1. PdPt5Cu2 (I4/mmm): PET-OMat-S (machine-learned potential) conventional cell volume (Z = 2) 234.8 Å³, volume per atom 14.68 Å³
2. roquesite (copper indium disulfide): CHGNet 0.3.0 (machine-learned potential) unit-cell volume 347.4 Å³, number of formula units Z 4
3. Sc4AlGaN6 (C2/m): PBEsol cell volume (Z = 2) 251.0 Å³
4. LaYGa2O6 (P4/mmm): SevenNet-0 (machine-learned potential) volume of the conventional unit cell 116.5 Å³, number of atoms in the cell 10
5. CaPb2TeO6 (R-3): r²SCAN+rVV10 cell volume V (hexagonal axes) 424.8 Å³, number of formula units Z 3
6. PuMo2O7 (Cmc21): r2SCAN volume of the unit cell (40 atoms) 511.2 Å³
7. silver orthothiophosphate (I-42m): r2SCAN volume of the unit cell 347.3 Å³, number of atoms in the cell 16
8. FeVSbO6 (P42nm): PBE+U volume of the unit cell 199.1 Å³, number of atoms in the cell 18, volume per atom 11.06 Å³
9. VTa2C2 (Immm): PBEsol cell volume (Z = 2) 118.1 Å³
10. Mg3Y3AgSi2 (P-62m): r2SCAN volume of the conventional unit cell (9 atoms) 196.9 Å³, volume per atom 21.88 Å³
11. alpha-nitrate of potash: r²SCAN+rVV10 cell volume V (20 atoms) 297.8 Å³
12. Sc2Ga3AlN6 (Cm): PBEsol unit cell volume (24 atoms) 291.8 Å³